First-principles data

Task: estimate the BEEF-vdW result for MoRh3Al2 (P4/mmm).
Answer: cell volume 84.30 Å³ and number of atoms in the cell 6

Task: estimate the DFT-r2SCAN result for AlB2-type molybdenum diboride.
Answer: cell volume 26.21 Å³ and number of formula units Z 1

Q: What does DFT-r2SCAN give for LuTaP2 (P63/mmc)?
A: The cell volume is 147.3 Å³ and the number of formula units Z is 2.

Task: estimate the r2SCAN+D4 result for Bi3O4Br (P4/mmm).
Answer: cell volume (Z = 1) 143.5 Å³

Q: What does DFT-r2SCAN give for Ca13Pb2Ti15Tc2O48 (P1)?
A: The cell volume (Z = 1) is 907.2 Å³ and the volume per atom is 11.34 Å³.

Q: What does r2SCAN+SOC give for Ti8Hg (I4/mmm)?
A: The cell volume (Z = 2) is 314.3 Å³.

Q: What does r2SCAN+rVV10 give for Ag2HgPdCl6 (P-1)?
A: The cell volume is 236.5 Å³, the number of formula units Z is 1 and the volume per atom is 23.65 Å³.

Task: estimate the PET-OMat-S (machine-learned potential) result for CaPdSn2 (Cmcm).
Answer: cell volume 408.0 Å³, number of atoms in the cell 16 and volume per atom 25.50 Å³

Q: What does PET-MAD-S 1.6 (machine-learned potential) give for Ta3VO10 (Pm)?
A: The cell volume (Z = 1) is 187.1 Å³ and the volume per atom is 13.36 Å³.

Q: What does PW91 give for Nb3O7F (Cmmm)?
A: The cell volume (Z = 2) is 272.1 Å³.

Q: What does HISS give for TiAu3 (I4/mmm)?
A: The cell volume (Z = 2) is 134.4 Å³ and the volume per atom is 16.80 Å³.

Task: estimate the DFT-r2SCAN result for HfNb3 (Immm).
Answer: cell volume (Z = 2) 151.7 Å³